Calculated properties

Zn2Ga8Sn [Cmmm, #65] / r²SCAN / energy above hull (E_hull) 124 meV per atom / crystal binding energy relative to isolated atoms 2.51 eV per atom / total DOS at the Fermi energy 0.36 per eV per atom / γ_bare 9.5 mJ/(mol K²) / density 6.05 g/cm³ / SOC-corrected formation energy 0.125 eV per atom
Os4FeGa5 [P4/mmm, #123] / PBEsol+DMFT / electronic specific heat coefficient Cel/T 35.64 mJ/(mol K²)
Sn2SbTe [R-3m] / r2SCAN+rVV10 / energy above hull (E_hull) 34 meV per atom / crystal binding energy relative to isolated atoms 3.17 eV per atom / total DOS at the Fermi energy 0.56 per eV per atom / γ_bare 5.32 mJ/(mol K²) / density 6.80 g/cm³ / SOC-corrected formation energy -0.109 eV per atom
CaZrIr4Si4 [P4/mmm, #123] / r²SCAN / energy above hull (E_hull) 7 meV per atom / crystal binding energy relative to isolated atoms 6.51 eV per atom / total DOS at the Fermi energy 0.21 per eV per atom / γ_bare 5.0 mJ/(mol K²) / density 10.49 g/cm³ / SOC-corrected formation energy -0.993 eV per atom
Zr4CuP [P4/mcc, #124] / r²SCAN / energy above hull (E_hull) 65 meV per atom / crystal binding energy relative to isolated atoms 5.63 eV per atom / total DOS at the Fermi energy 0.81 per eV per atom / γ_bare 11.46 mJ/(mol K²) / density 6.75 g/cm³
Fe3Co [Cmmm] / r²SCAN / Cv(50 K) 9.6 J/(mol K) / Cv(100 K) 43.6 J/(mol K) / Cv(200 K) 78.8 J/(mol K) / Cv(298 K) 89.6 J/(mol K) / Cv(600 K) 97.2 J/(mol K) / Cv(1000 K) 98.8 J/(mol K)
Y11Ni4In9 [Cmmm, #65] / r²SCAN / energy above hull (E_hull) 0.0 meV per atom / crystal binding energy relative to isolated atoms 4.18 eV per atom / total DOS at the Fermi energy 0.52 per eV per atom / γ_bare 29.3 mJ/(mol K²) / density 6.57 g/cm³
Pd4Cu3Si [I4/mmm, #139] / r²SCAN / energy above hull (E_hull) 31 meV per atom / crystal binding energy relative to isolated atoms 4.42 eV per atom / total DOS at the Fermi energy 0.30 per eV per atom / γ_bare 5.60 mJ/(mol K²) / density 10.17 g/cm³
Nd5Mg41 [I4/m, #87] / r²SCAN / energy above hull (E_hull) 0.0 meV per atom / total DOS at the Fermi energy 0.32 per eV per atom / γ_bare 34.0 mJ/(mol K²) / density 2.56 g/cm³
Ca2MnCrN4 [Pmmn] / r²SCAN / energy above hull (E_hull) 81 meV per atom / crystal binding energy relative to isolated atoms 4.69 eV per atom / total DOS at the Fermi energy 0.05 per eV per atom / γ_bare 0.96 mJ/(mol K²) / density 3.80 g/cm³
Li2MgNi3H9 [P-3m1, #164] / PBEsol+DMFT / electronic specific heat coefficient Cel/T 5.23 mJ/(mol K²)
VPd15Sn4 [P4/mmm] / r²SCAN / energy above hull (E_hull) 1 meV per atom / crystal binding energy relative to isolated atoms 4.42 eV per atom / total DOS at the Fermi energy 0.21 per eV per atom / γ_bare 10.0 mJ/(mol K²) / density 11.2 g/cm³ / SOC-corrected formation energy -0.450 eV per atom
CrIr3 [Pm-3m] / r²SCAN / phonon entropy Sph(50 K) 8.4 J/(mol K) / phonon entropy Sph(100 K) 38.8 J/(mol K) / phonon entropy Sph(200 K) 92.8 J/(mol K) / phonon entropy Sph(298 K) 129.2 J/(mol K) / phonon entropy Sph(600 K) 196.8 J/(mol K) / phonon entropy Sph(1000 K) 247.6 J/(mol K)
AgBi2SbTe4 [P2/m] / r2SCAN+rVV10 / energy above hull (E_hull) 103 meV per atom / crystal binding energy relative to isolated atoms 2.73 eV per atom / total DOS at the Fermi energy 0.50 per eV per atom / γ_bare 9.52 mJ/(mol K²) / density 7.90 g/cm³ / SOC-corrected formation energy -0.093 eV per atom
amorphous Fe53Co36Nb11 / r²SCAN (remark: a learned potential made the glass; some cells are partly ordered) / vibrational entropy S_vib at 300 K 3.61 k_B per atom / energy of zero-point motion 35.9 meV per atom
SrNbB4 [Cmmm] / PBEsol+DMFT / electronic specific heat coefficient Cel/T 4.638 mJ/(mol K²)